CsCl-type CaPd by r2SCAN → volume of the conventional unit cell (Z = 1) 43.02 Å³
CeMg₂Rh [Cmcm, No. 63] by r2SCAN → volume of the conventional unit cell 357.1 Å³, number of atoms in the cell 16, volume per atom 22.32 Å³
AcGaIO6 [P312] by r2SCAN → volume of the conventional unit cell 130.1 Å³, number of atoms in the cell 9, volume per atom 14.46 Å³
Ti₂PoO₆ [C2/c, No. 15] by r²SCANh → volume of the conventional unit cell (36 atoms) 412.2 Å³, volume per atom 11.45 Å³
In₂PAs [R3m, No. 160] by vdW-DF-cx → volume of the conventional unit cell (hexagonal axes) 660.0 Å³, number of formula units Z 6
PbSbS₂Cl [P2₁/m, No. 11] by r²SCAN+rVV10 → volume of the conventional unit cell (10 atoms) 269.8 Å³
Ca [P4132] by r2SCAN → volume of the conventional unit cell (20 atoms) 884.0 Å³
BaScO₂(OH) [Pmc2₁, No. 26] by r2SCAN → volume of the conventional unit cell 151.9 Å³, number of atoms in the cell 12
AgFeAs [P4/nmm, No. 129] by SevenNet-l3i5 (machine-learned potential) (remark: doubtful: it relaxed to a cell whose proportions differ from the given one's by over 8%) → volume of the conventional unit cell 95.83 Å³, number of formula units Z 2
YScNb₂O₈ [P2, No. 3] by SevenNet-0 (machine-learned potential) → volume of the conventional unit cell (12 atoms) 152.1 Å³
La₂Pd₂Bi [P4/mbm, No. 127] by PBE → volume of the conventional unit cell (Z = 2) 260.6 Å³
Sc3InAlN5 [R3m] by PBEsol → volume of the conventional unit cell (hexagonal axes) 327.2 Å³, number of formula units Z 3, volume per atom 10.91 Å³
CoSO₄ [Cmcm, No. 63] by r2SCAN → volume of the conventional unit cell (Z = 4) 266.3 Å³
BaGa [Pnma] by r2SCAN → volume of the conventional unit cell 280.5 Å³, number of atoms in the cell 8
FrRb2H3 [P-3m1] by r²SCAN+rVV10 → volume of the conventional unit cell (6 atoms) 170.4 Å³
Na2NiGaF7 [Imma] by r²SCAN+U → volume of the conventional unit cell 538.6 Å³, number of formula units Z 4
Co₄Si₃B [R3, No. 146] by r2SCAN → volume of the conventional unit cell (hexagonal axes) 239.5 Å³, number of formula units Z 3
orthorhombic YF₃ by r2SCAN → volume of the conventional unit cell 191.5 Å³, number of atoms in the cell 16, volume per atom 11.97 Å³
HfZrCr₃N₅ [Imm2, No. 44] by PET-OMat-S (machine-learned potential) → volume of the conventional unit cell 204.4 Å³, number of atoms in the cell 20
KMnCl₃ [Pm-3m, No. 221] by r²SCAN+rVV10 → volume of the conventional unit cell (5 atoms) 122.3 Å³, volume per atom 24.47 Å³
Ti2InN [R-3m] by PBEsol → volume of the conventional unit cell (hexagonal axes, 12 atoms) 169.0 Å³
Sr2Ni4ZnAs3 [P-4m2] by r2SCAN → volume of the conventional unit cell 169.6 Å³, number of atoms in the cell 10
CdCl2 [R-3m] by LDA → volume of the conventional unit cell (hexagonal axes) 206.7 Å³, number of atoms in the cell 9
spinel Y₂MgSe₄ by r²SCAN+rVV10 → volume of the conventional unit cell (Z = 8) 1556 Å³